Simulation summary

Ag5Sb [C2/m] was studied in DFT (r2SCAN), where its stiffness matrix element C44 equals 24.9 GPa, its stiffness matrix element C55 equals 15.6 GPa, its stiffness matrix element C66 equals 23.0 GPa, its stiffness matrix element C15 equals 12.6 GPa, its stiffness matrix element C25 equals -10.3 GPa and its stiffness matrix element C35 equals 0.6 GPa.
Within r2SCAN+U, Bi3FeO7 (bismuth iron oxide) [P21] (at 300 K) is found to have a median heat-carrier MFP of 28 nm, a median heat-carrier speed of 2.0 km/s and a median lifetime of heat-carrying phonons of 13 ps.
Within HSE06 with spin–orbit coupling, Ga7AlAs8 (gallium aluminum arsenide) [F-43m] is found to have an intrinsic carrier density at 900 K of 2.4e+15 per cm³.
SrTaS3 (strontium tantalum sulfide) [Pnma] (start: r²SCAN) was studied in G₀W₀@r2SCAN, where its G0W0 electron lifetime at 2 eV equals 1.6 fs, its G0W0 electron inelastic scattering length at 2 eV equals 0.2 nm, its inelastic lifetime τ of 2 eV holes in the G0W0 approximation equals 6.0 fs, its hole IMFP at 2 eV (G0W0) equals 1.5 nm and its G0W0 electron inelastic scattering length at 5 eV equals 0.6 nm.
Within DFT (r2SCAN), Mg3Pd3Zn2 intermetallic [Immm] is found to have a real part of the dielectric function at 633 nm of -15 and an imaginary dielectric function ε2(633 nm) of 11.
Within DFT (r2SCAN), the (0001) face of Tb2Co2I (terbium cobalt iodide) [P63/mmc] (a half layer of I termination above Tb) (remark: 4f moments left out) is found to have a μ_loc (topmost Co atoms) of 1.64 μ_B.
Ca2Rh2Al3 [C2/m] was studied in DFT (r2SCAN), where its principal EFG component Vzz at the Ca site equals -3.94 ×10²¹ V/m², its asymmetry parameter η of the Ca EFG tensor equals 0.25, its abs(CQ) for Ca equals 3.89 MHz, its maximum calcium nuclear quadrupole resonance (NQR) frequency equals 0.828 MHz, its principal EFG component Vzz at the Rh site equals -10.9 ×10²¹ V/m² and its asymmetry parameter η of the Rh EFG tensor equals 0.17.
the Yb/AlAs (001) interface was studied in r2SCAN with HSE06 band edges (remark: this method failed a lab check: a barrier's change between two contacts on one III–V crystal; this method failed a lab check: a barrier's change between two nitrides or other such compounds on Si or Ge), where its electron Schottky barrier equals 0.0678 eV and its hole Schottky barrier equals 1.93 eV.
Within DFT (r2SCAN), LiRh2Ga [Fm-3m] is found to have a 450 nm reflectance of 47 %, a 550 nm reflectance of 42 %, a 633 nm reflectance of 56 % and a 650 nm reflectance of 60 %.
Within DFT (r2SCAN), Na3Ir2O6 [R-3] is found to have a total spin moment (SOC included) of 0.71 μB per formula unit.
Holes in Zn3(AsO4)2 (zinc arsenate) [P21/c] was studied in r2SCAN with spin–orbit coupling, where its max. power factor/τ (T = 300 K) equals 7.1 ×10¹⁰ W/(m K² s), its max. power factor/τ (T = 600 K) equals 11 ×10¹⁰ W/(m K² s) and its max. power factor/τ (T = 900 K) equals 12 ×10¹⁰ W/(m K² s).
A dilute solid solution of vanadium in BaAu3Ge (barium gold germanide) [P4/nmm] was studied in DFT (r2SCAN) (remark: it replaces Au; with a chemical potential of -0.32 eV for the replaced atom), where its E_sol relative to the pure solute element equals 0.43 eV.
Within DFT (r2SCAN), Rh2SiSb [P21/m] is found to have a bulk modulus B of 169 GPa.
Within r2SCAN+rVV10, monoclinic sodium yttrium chloride [P21/c] is found to have a volumetric mass density of 2.53 g/cm3, an energy relative to competing phases of 5 meV/atom and an E_coh of 3.93 eV per atom.
Fe7RhN2 (iron rhodium nitride) [Fm-3m] was studied in DFT (r2SCAN), where its number of electrons in occupied 3d states per Fe atom equals 6.6, its EF-referenced center of mass of the occupied Fe 3d partial DOS equals -2.97 eV, its number of electrons in occupied 4d states per Rh atom equals 8.5, its EF-referenced center of mass of the occupied Rh 4d partial DOS equals -2.48 eV, its number of electrons in occupied 2p states per N atom equals 4.4 and its EF-referenced center of mass of the occupied N 2p partial DOS equals -6.71 eV.
The (21-1) face of MnFe3Ga intermetallic [P21/m] was studied in DFT (r2SCAN), where its surface energy γ equals 1.92 J/m^2.
Within DFT (r2SCAN), TiCuGa intermetallic [Imma] is found to have a number of electrons in occupied 3d states per Ti atom of 2.9, an EF-referenced center of mass of the occupied Ti 3d partial DOS of -1.51 eV, a number of electrons in occupied 3d states per Cu atom of 9.7, an EF-referenced center of mass of the occupied Cu 3d partial DOS of -3.58 eV, a number of electrons in occupied 4s states per Ga atom of 1.1 and an EF-referenced center of mass of the occupied Ga 4s partial DOS of -7.49 eV.
TaAl2 intermetallic [P6/mmm] was studied in DFT (PBEsol) (remark: without LO-TO splitting), where its maximum zone-center phonon frequency (no LO-TO splitting) equals 381 1/cm.
Within r2SCAN shifted to the HSE06 gap, KGaCr2O8 (potassium gallium chromium oxide) [P-3] is found to have a long-wavelength index of refraction of 2.03, an optical permittivity ε_opt of 4.12, an index of refraction n for 589 nm light of 2.12, an optical anisotropy Δn in the long-wavelength limit of 0.034, a Δn at 589 nm of 0.038 and a νd of 16.
Within SevenNet-l3i5 (machine-learned potential), RbAlSe2O8 [P-3m1] is found to have a lowest ω_opt(Γ) (< 0 if imaginary) of -142.7 1/cm.
The (100) face of ZnInVF6 (zinc indium vanadium fluoride) [C2] (a half layer of F termination above a half layer of F and F) was studied in r2SCAN+U, where its μ_loc (topmost V atoms) equals 1.49 μ_B.
TiO [Pm] was studied in r2SCAN+U, where its electronic density of states at the Fermi level N(EF) equals 0.076 per eV per atom.
TaPd6Cu5 intermetallic [Pmmm] was studied in DFT (r2SCAN), where its volumetric mass density equals 11.53 g/cm3, its energy relative to competing phases equals 0 meV/atom, its E_coh equals 4.58 eV per atom and its density of states at the Fermi level equals 0.30 per eV per atom.
Within DFT (r2SCAN), ScTa5C6 (scandium tantalum carbide) [C2/m] is found to have a ħω_p (intraband, unscreened) of 5.83 eV, a minimum unscreened plasma energy over polarizations of 5.37 eV, a lowest-energy plasmon of 23.07 eV, a localised surface plasmon Q factor (−ε1/ε2) for 633 nm light of 0.59, a solar absorptance of an opaque sample of 40 % and a light transmittance τv of a 10 nm layer of 54 %.
GaAlB3N5 [R3m] was studied in HSE06+BSE, where its binding energy of the first direct exciton equals 0.486 eV, its optical gap (lowest bright exciton) equals 4.153 eV and its n_BSE(589 nm) equals 2.190.
Within r2SCAN with spin–orbit coupling, RhSbP [P21/c] (remark: The undoped crystal's own electrons and holes change the coefficient by 10 μV/K or more up to 10¹⁸ per cm³ at 600 K and up to 10¹⁹ at 900 K, and the second set's often at heavier doping and lower temperature too. Those values hang on the gap, and on giving electrons and holes the same relaxation time. r2SCAN usually makes a gap too narrow. HSE06 gives these bands a gap of 0.71 eV) is found to have an intrinsic conductivity per unit relaxation time (σ/τ) at room temperature of 0.00019 ×10¹⁸ per Ω m s, an intrinsic conductivity per unit relaxation time (σ/τ) at T = 600 K of 0.089 ×10¹⁸ per Ω m s and an intrinsic conductivity per unit relaxation time (σ/τ) at T = 900 K of 0.95 ×10¹⁸ per Ω m s.
Within r2SCAN+rVV10, Sn2O3 (tin sesquioxide) [R-3] is found to have an ab-plane hole mass of 0.89 m_0 and a hole eff. mass (c direction) of 0.49 m_0.
Within r2SCAN+U+rVV10, Mn(SO4)(OH)·2H2O [P21/c] is found to have a magnetic moment of 0.29 μ_B/atom.
Within DFT (r2SCAN), Zr on In2AsP(110) is found to have an interfacial energy per unit area (γ_int) of -2.33 J/m^2.
LaPtZn3 [Cmcm] was studied in DFT (r2SCAN), where its number of electrons in occupied 5d states per La atom equals 2.6, its EF-referenced center of mass of the occupied La 5d partial DOS equals -2.41 eV, its number of electrons in occupied 4f states per La atom equals 0.2, its EF-referenced center of mass of the occupied La 4f partial DOS equals -1.81 eV, its number of electrons in occupied 5d states per Pt atom equals 9.2 and its EF-referenced center of mass of the occupied Pt 5d partial DOS equals -3.37 eV.
Within DFT (r2SCAN), CaBeO2 (calcium beryllium oxide) [P3121] is found to have a volumetric mass density of 3.21 g/cm3, an energy relative to competing phases of 33 meV/atom and an E_coh of 5.96 eV per atom.
Li2S5O16 [C2/c] was studied in DFT (r2SCAN), where its electron effective mass along [010] equals 0.98 m_0, its me* (2° from a*) equals 1.0 m_0 and its conduction-band effective mass at 2° from the c axis equals 1.2 m_0.